DFT results

SnTiMnO$_{6}$ (space group P4$_{2}$nm)
functional: HSE06 hybrid DFT
theoretical electronic band gap: 2.52 eV

Bi2MgO5 (space group Cmcm)
functional: r2SCAN meta-GGA
Fermi-level DOS projected onto Bi 6s orbitals (per eV per Bi atom): 0.29
Fermi-level DOS projected onto Bi 6p orbitals (per eV per Bi atom): 0.033
Fermi-level DOS projected onto O 2p orbitals (per eV per O atom): 0.30